Pd2C in Pmmn was studied in r2SCAN, where its unit cell volume (Z = 24) equals 936.7 Å³. Within PBEsol, BaScAgS2Se in Cmcm is found to have a unit cell volume (Z = 4) of 551.2 Å³.